Simulation summary

SrIr₂Al₁₀ [Cmcm] / r2SCAN / K0 119 GPa